In1 Ir1 Pt1 Sc1 in I-4m2, No. 119 / r2SCAN / bare Drude plasma energy 5.32 eV / minimum unscreened plasma energy over polarizations 2.82 eV / lowest plasmon energy 13.33 eV / total solar absorptance of an opaque surface 42 % / light transmittance τv of a 10 nm layer 23 % / width of the hyperbolic region 0.00 eV
Al5 Ru1 Zr1 in P4/mmm, No. 123 / r2SCAN / 11 component of the elastic stiffness tensor in Voigt notation 233 GPa / 12 component of the elastic stiffness tensor in Voigt notation 48.1 GPa / 13 component of the elastic stiffness tensor in Voigt notation 72.9 GPa / 33 component of the elastic stiffness tensor in Voigt notation 240 GPa / 44 component of the elastic stiffness tensor in Voigt notation 81.5 GPa / 66 component of the elastic stiffness tensor in Voigt notation 61.0 GPa
Cs1 In1 Mo2 O8 in P-3m1, No. 164 / r2SCAN / m* of holes parallel to the (001) plane 4.2 mₑ / hole effective mass along the c axis 5.1 mₑ
antimony substitution for arsenic at the TiN(001)/In0.5Ga0.5As(001) interface, 1.44×10¹⁴ per cm² / r2SCAN (remark: an idealized interface; this method failed its lab check on Si and Ge) / ΔE (substituting for As in bulk In0.5Ga0.5As, relative to the main interface site) 0.38 eV / energy for As-site substitution in the seventh In0.5Ga0.5As atomic plane with respect to the main interfacial site 0.33 eV / energy relative to the main interface site (As site, third atomic layer of In0.5Ga0.5As) 0.07 eV / ΔE vs. main interface site (As site, In0.5Ga0.5As atomic layer 1) 0.00 eV
B1 La3 Ni1 Se7 in P6_3, No. 173, double counting: following, bands: pbesol, kelvin: 600 / PBEsol+DMFT at 600 K, paramagnetic / m*/m_DFT from DMFT 2.12 / DMFT Sommerfeld coefficient per mole of formula units 11.9 mJ/(mol K²) / maximum single-axis long-lived local moment of the paramagnetic phase from DMFT 0.74 μB / largest equal-time local moment ⟨m_z²⟩^(1/2) from dynamical mean-field theory (DMFT) 1.18 μB
Co2 P2 Y1 in Fmmm, No. 69 / PBEsol+SOC / magnetic moment 0.26 μ_B/atom
Cd1 H5 K2 Rb1 in I4/mcm, No. 140 / r2SCAN / m* of holes parallel to the (001) plane 4.3 mₑ / hole effective mass along the c axis 1.2 mₑ
Br1 I2 Lu1 in P2_1/m, No. 11 / HSE06+D3(BJ) / calculated E_gap 3.33 eV
Au5 Mn2 Pd1 in Pbam, No. 55 / r2SCAN / shortest Mn–Au bond length 2.80 angstrom / shortest Mn–Pd bond length 2.83 angstrom / shortest Pd–Au bond length 2.84 angstrom / shortest Au–Au bond length 2.86 angstrom
Zr5Te4 in I4/m / r2SCAN (remark: without LO-TO splitting) / highest optical phonon frequency at Γ 209 cm-1
CaAl2Si2-type BaMg2As2(0001) slab, half a plane of Ba termination above As / r²SCAN+rVV10 (remark: The ionisation energy lies outside the usual range, so it may be wrong) / Ba surface-atom displacement along the outward normal, referenced to the slab center -0.43 angstrom
KTiI3 in P1 / HSE06 / calculated direct band gap 2.24 eV / calculated Eg^SOC 2.22 eV
Ga1 Mg2 N4 Sb1 in Pc, No. 7, carriers: electrons / PBEsol, with the gap widened to HSE06's / electronic dielectric constant with a scissor shift to the HSE06 band gap 4.8 / static dielectric constant ε0 with a scissor correction to the HSE06 gap 8.9
Mg3 S2 Se1 in Immm, No. 71, N_{Se} defect, in the growth that favours it most / r²SCAN with HSE06 band edges (remark: further charges may be stable) / E_form (EF at midgap) 1.26 eV
Cr5 Hf1 P3 in P2_1/m, No. 11 / r2SCAN / DOS at EF 0.60 per eV per atom
Ca1 Mg2 Pt2 in I4/mmm, No. 139, on the lattice of CaMg2Au2 / SCAN / electronic DOS in a window of about ±0.2 eV centered on the Fermi energy 0.351 states/eV per atom
Br6 Cs1 Sb1 Sn1 in P312, No. 149 / PBEsol / shear modulus (VRH average) 2.38 GPa / VRH Young's modulus 6.62 GPa / elastic stiffness coefficient c11 17.13 GPa / elastic stiffness coefficient c12 13.41 GPa / elastic stiffness coefficient c13 8.06 GPa
TiTa2W2Mo4 in C2/m / r2SCAN / average Bader volume of Ti 10.1 Å3 / average Bader volume of Ta 15.3 Å3 / average Bader volume of W 18.5 Å3 / average Bader volume of Mo 17.0 Å3
γ''-NbNi3 in I4/mmm, No. 139 / r2SCAN / incompressibility 230 GPa
Ni1 Pd2 Pt6 in C2/m, No. 12 / r²SCAN with spin–orbit coupling / spin magnetisation 0.29 T
Ir1 La2 O6 in P2_1/c, No. 14 / Boltzmann equation in r²SCAN (remark: without scattering by spins) / lattice thermal conductivity anisotropy ratio κ_max/κ_min at 300 K (BTE, r2SCAN) 1.30 / 300 K lattice thermal conductivity (LTC) in the lowest-κ direction from r2SCAN Boltzmann transport calculations 2.76 W m-1 K-1 / average lattice thermal conductivity at 300 K from the Boltzmann transport equation with r2SCAN 3.07 W m-1 K-1
Na1 Nb1 Se2 in P6_3/mmc, No. 194 / r2SCAN / low-frequency dielectric constant 13.3
Ga4 In1 Sb5 in Imm2, No. 44 / r²SCAN+rVV10 / maximum directional lattice thermal conductivity at 300 K from the Boltzmann transport equation with r2SCAN 17.94 W m-1 K-1
As1 Hf2 P1 in R3m, No. 160 / r2SCAN / calculated E_gap 0.00 eV
Fe4PdAl5 in P4/mmm / PBEsol / electronic DOS in a window of about ±0.2 eV centered on the Fermi energy 0.861 states/eV per atom / degree of spin polarisation around EF -57.61 % / largest atomic spin magnetic moment 0.781 μB / magnetocrystalline anisotropy energy (positive for an easy axis) 0.009 meV per atom / magnetocrystalline anisotropy constant K (K > 0 for an easy axis) 0.126 MJ/m³ / atomic orbital magnetic moment (most magnetic element) 0.034 μB
K2CdBr3Cl in Immm / r²SCAN+rVV10 shifted to the HSE06 gap / refractive index n (λ → ∞) 1.73 / high-frequency relative permittivity 3.01 / n at 589 nm 1.77 / static electronic birefringence 0.030 / Δn at 589 nm 0.036 / Abbe number 28
O9 Pb3 Ti1 Zr2 in Cm, No. 8, electron transport / r²SCAN with spin–orbit coupling / 900 K Seebeck coefficient when doped to 1e+18 carriers per cubic centimeter -698 μV/K / 900 K Seebeck coefficient when doped to 1e+19 carriers per cubic centimeter -500 μV/K / 900 K Seebeck coefficient when doped to 1e+20 carriers per cubic centimeter -306 μV/K / 900 K Seebeck coefficient when doped to 1e+21 carriers per cubic centimeter -131 μV/K
Br4 Cl2 Cs2 V1 in Fmmm, No. 69 / r²SCAN+U+rVV10 / hole effective mass along the c axis 0.86 mₑ / mh* along a 0.90 mₑ
As1 P1 Zn1 in R3m, No. 160, on the lattice of HgAsP / r2SCAN / calculated E_gap 0.72 eV
zinc-blende HgSe in F-43m, No. 216, free holes / r²SCAN with spin–orbit coupling (remark: The undoped crystal's own electrons and holes change the coefficient by 10 μV/K or more up to 10¹⁹ per cm³ at 300 K, up to 10²⁰ at 600 K and up to 10²⁰ at 900 K, and the second set's often at heavier doping and lower temperature too. Those values, of which some even have their sign reversed, hang on the overlap, and on giving electrons and holes the same relaxation time. r2SCAN can close a real gap. HSE06 gives these bands no gap) / (S²σ/τ)_max at T = 300 K subject to abs(S) ≥ 100 μV/K 5.8 ×10¹⁰ W/(m K² s) / (S²σ/τ)_max at T = 600 K subject to abs(S) ≥ 100 μV/K 29 ×10¹⁰ W/(m K² s)
Ag2 S2 Se1 Te1(010) slab in Cmc2_1, No. 36, 8.4 Å film / LDA / E_vac − E_VBM 5.58 eV
Pt3 Sn2 in Cmcm, No. 63, V_{Sn}⁰ defect (8-fold site), 30-atom cell / HSE06 / electronic DOS in a window of about ±0.4 eV centered on the Fermi energy 0.322 states/eV per atom